Calculated properties

r²SCAN on a learned potential's paths gives interstitial palladium diffusion in orthorhombic intermetallic Sr2Pd2Al in Fdd2 (path: the easiest) a migration barrier of 1.20 eV. RPA+ on HSE06's orbitals predicts that interstitial palladium diffusion in BAs (zinc-blende, neutral charge state) (remark: this method missed its lab check) has a migration barrier (in all three dimensions) of 1.04 eV. HSE06 on a learned potential's paths predicts that nickel diffusion via vacancies in wolframite-type NiMoO4 (ion charge: 2, path: the easiest) has a migration barrier of 1.71 eV. hybrid DFT (HSE06) gives interstitial iron diffusion in aluminum arsenide AlAs (zinc-blende, 1+ charge state, unpaired electrons: 3) a migration barrier (in all three dimensions) of 0.63 eV.